First-principles data

When Ge1 In2 N4 Zn1 [I$\bar{4}$2m] is calculated with the study of doping limits (r²SCAN+rVV10, against HSE06's band edges), the CBM energy minus n-type Fermi-level pinning energy is -1.30 eV, the E$_{F}$ − E$_{V}$ at the p-type doping limit is 1.37 eV and the min(n-type doping limit below CBM, p-type doping limit above VBM) is -1.30 eV.
We ran the study of doping limits (r²SCAN+rVV10, against HSE06's band edges) on Bi2 Pb2 Te5 [P$\bar{3}$m1] and found that its CBM energy minus n-type Fermi-level pinning energy is 0.32 eV and its E$_{F}$ − E$_{V}$ at the p-type doping limit is 0.20 eV.
We ran the study of doping limits (r²SCAN+rVV10, against HSE06's band edges) on SrSn2P2 [R-3m] and found that its CBM energy minus n-type Fermi-level pinning energy is 0.055 eV and its E$_{F}$ − E$_{V}$ at the p-type doping limit is -2.06 eV.
When Ag2 In2 Se6 Si1 [Cc] is calculated with the study of doping limits (r²SCAN+rVV10, against HSE06's band edges), the CBM energy minus n-type Fermi-level pinning energy is 0.07 eV.